First-principles data

V in No. 229
functional: r2SCAN
phonon-limited resistivity at 300 K along the best direction in r2SCAN, with any correction for spin-orbit coupling: 27.69 μΩ cm

Ti4GeN2 in Cmcm
functional: r2SCAN
phonon-limited resistivity at 300 K along the best direction in r2SCAN, with any correction for spin-orbit coupling: 27.23 μΩ cm

FeB-type TiB
functional: r2SCAN
phonon-limited resistivity at 300 K along the best direction in r2SCAN, with any correction for spin-orbit coupling: 9.64 μΩ cm
product of density and phonon-limited resistivity at 300 K: 72.3 μΩ cm g/cm³